First-principles data

Ca8CrNb7O32 (P1) by DFT (r2SCAN) (remark: the magnetic order is undecided) → net moment m per formula unit 1.00 μ_B
LaCoNb2O7Br (P4/mmm) by DFT-PBEsol (remark: another spin order may be lower) → net magnetic moment 2.97 μB/formula unit
WIrAg2O6 (P-1) by DFT (r2SCAN) (remark: the magnetic order is undecided) → net moment 0.2 μB/formula unit
chalcopyrite zinc tin arsenide by r²SCAN+rVV10 → total spin moment 0.00 μB/formula unit